Calculated properties

r²SCAN+rVV10 predicts that BAs(110) [F-43m] covered by CoPt(101) [P4/mmm] has a shortest interatomic distance across the interface of 2.07 angstrom and an interface dipole (ID) of 0.000380 eV.
r²SCAN+rVV10 predicts that NbSe2(0001) [P6_3/mmc] covered by MnPt(110) [P4/mmm] has a shortest interatomic distance across the interface of 2.49 angstrom.
r²SCAN+rVV10 predicts that F-43m SiC(100) on P-4m2 InGaAs2(100) [zincblende (110)] has a shortest interatomic distance across the interface of 1.83 angstrom.
r²SCAN+rVV10 predicts that TlBiTe2(0001) [R-3m] covered by Ti2AlN(0001) [P6_3/mmc] has a shortest interatomic distance across the interface of 2.71 angstrom and an interface dipole (ID) of 1.17 eV.
r²SCAN+rVV10 gives Bi4Si3O12(110) [I-43d] covered by YSi2(10-10) [P6/mmm] a shortest interatomic distance across the interface of 1.68 angstrom and an interface dipole (ID) of 0.29 eV.
r²SCAN+rVV10 predicts that PbSe(100) [Fm-3m] covered by TaAs2(10-1) [C2/m] has a shortest interatomic distance across the interface of 2.99 angstrom and an interface dipole (ID) of 0.36 eV.
r²SCAN+rVV10 gives LaNbO4(110) [C2/c] covered by SiO2(10-11) [P3_221], lattice match 2 a shortest interatomic distance across the interface of 1.61 angstrom.
r²SCAN+rVV10 gives Pm-3m VIr3(111) on Cmc21 Si2N2O(110) a shortest interatomic distance across the interface of 2.16 angstrom and an interface dipole (ID) of 0.274 eV.
r²SCAN+rVV10 gives Li2ZrF6(10-11) [P-31m] covered by TaSi2(10-10) [P6_422] a shortest interatomic distance across the interface of 2.08 angstrom and an interface dipole (ID) of 0.24 eV.
r²SCAN+rVV10 gives SnO2(110) [P4_2/mnm] covered by Au(100) [Fm-3m] a shortest interatomic distance across the interface of 2.19 angstrom and an interface dipole (ID) of -1.05 eV.
r²SCAN+rVV10 gives C(111) [Fd-3m] covered by LaGa2(0001) [P6/mmm] a shortest interatomic distance across the interface of 2.53 angstrom.
r²SCAN+rVV10 predicts that MnPS3(001) [C2/m] covered by TiC(100) [Fm-3m] has a shortest interatomic distance across the interface of 2.91 angstrom and an interface dipole (ID) of 0.32 eV.